Compound & Symmetry & Method & Theoretical band-gap energy [eV] \\
\hline
CaCo₂F₆ & P3̄1m & HSE06 & 5.07 \\
Co2V2O7 & C2/c & PBEsol+DMFT & 2.06 \\
Co₃W(PO₄)₆ & P1 & HSE06 & 0.39 \\
V(NH₃)₃F₃ & P2₁/c & HSE06 & 3.56 \\